{"compound": "CeNaRbCl6", "space_group": "P-31c, #163", "method": "r2SCAN+rVV10", "ΔE_hull [meV/atom]": 25, "cohesive energy [eV/atom]": 3.85, "D_calc [g/cc]": 2.61}